Computed values

K$_5$CaNi$_6$O$_{12}$ (space group P1, No. 1) by r2SCAN+U -> unit-cell volume (Z = 1) 348.2 Å³, volume per atom 14.51 Å³
Mg$_5$CrAs$_4$ (space group P2$_1$/c, No. 14) by r2SCAN+rVV10 -> unit cell volume (Z = 2) 411.4 Å³, volume per atom 20.57 Å³
NaYMgMoO$_6$ (space group Pc, No. 7) by DFT (r2SCAN) -> unit-cell volume 226.0 Å³, number of formula units Z 2, volume per atom 11.30 Å³
zinc-blende ZnSe by r2SCAN+D3(BJ)-ATM -> volume of the unit cell (Z = 4) 179.7 Å³
Cd$_3$ZnS$_4$ (space group P$\bar{4}$3m, No. 215) by r2SCANh -> unit cell volume 190.1 Å³, number of formula units Z 1
ScTa$_5$ (space group P$\bar{6}$2m, No. 189) by PET-MAD-S 1.6 (machine-learned potential) -> unit-cell volume (6 atoms) 114.4 Å³
zinc-blende TiN by MACE-MPA-0 (machine-learned potential) -> volume of the conventional unit cell 94.60 Å³, number of atoms in the cell 8
cubic LaH$_2$ by DFT (PBEsol) -> unit-cell volume 175.2 Å³, number of formula units Z 4, volume per atom 14.60 Å³
MgPd$_2$Zn (space group Immm, No. 71) by DFT (PBEsol) -> unit cell volume 115.8 Å³, number of formula units Z 2
Sc$_3$RhAu$_2$ (space group P4/mmm, No. 123) by DFT (PBEsol) -> volume of the unit cell (6 atoms) 108.0 Å³, volume per atom 17.99 Å³
ZrOS (space group P3m1, No. 156) by HSE06+D3 -> conventional cell volume (3 atoms) 48.18 Å³
half-Heusler HfNiSn (space group F-43m) by LAK -> unit cell volume 234.7 Å³, number of atoms in the cell 12
CoPbH$_3$ (space group Cmcm, No. 63) by DFT (LDA) -> cell volume V (Z = 4) 205.8 Å³
Ta$_4$CN$_3$ (space group P2/m, No. 10) by BEEF-vdW -> cell volume V 87.02 Å³, number of formula units Z 1, volume per atom 10.88 Å³
orthorhombic SnS (space group Pnma, No. 62) by PET-OMATPES (a learned potential that was trained on r2SCAN), at its own relaxed structure and not DFT's -> unit cell volume (Z = 4) 204.5 Å³
PdAuAg$_4$ (space group C2/m, No. 12) by DFT (PBEsol) -> volume of the unit cell (12 atoms) 195.5 Å³